InB$_3$P$_2$Sb$_2$ (P-4m2) / AM05 / density of states within about 0.2 eV of the Fermi energy 0.064 states/eV per atom
In$_3$NaAs$_2$Se$_2$ (P-4m2) / PET-MAD-S 1.6 (machine-learned potential) (remark: without LO-TO splitting) / maximum zone-center phonon frequency (no LO-TO splitting) 232 1/cm